Crystal & Symmetry & Functional & Unit cell volume [Å³] & Number of formula units Z \\
\hline
InGa3B2Sb6 & P3m1 & GGA-PBEsol & 307.9 & 1 \\